## TlYTe4 in #125, light: 638, lifetime: 1, gap: G0W0, bands: semilocal
G0W0@r2SCAN, with r2SCAN's spin-orbit correction results
computed band gap in the cell: 0.66 eV